* Ta₂Ni₃Ru₃ (Pmmm): r2SCAN meta-GGA unit cell volume (8 atoms) 106.4 Å³, volume per atom 13.30 Å³
* Au₃Ag (Pmm2): WC volume of the unit cell 69.21 Å³, number of formula units Z 1, volume per atom 17.30 Å³
* Ag₂ZnCoTeO₆ (C2): DFT (PBEsol) unit cell volume (Z = 2) 303.8 Å³
* Ti₈InBi₂ (C2/m): r2SCAN meta-GGA volume of the unit cell 419.1 Å³, number of formula units Z 2
* HgMgS₂ (R3m): PBEsol+D3(BJ) conventional cell volume (hexagonal axes) 280.0 Å³, number of formula units Z 3, volume per atom 23.34 Å³
* NaTl₃Cr₂V₂Cl₁₂ (P1): r2SCAN meta-GGA conventional cell volume 515.4 Å³, number of atoms in the cell 20, volume per atom 25.77 Å³
* PdPt₂Al (P4/mmm): OFR2 unit cell volume (4 atoms) 57.86 Å³
* NaBaRhH₄ (P4/nmm): r2SCAN meta-GGA unit-cell volume 216.4 Å³, number of formula units Z 2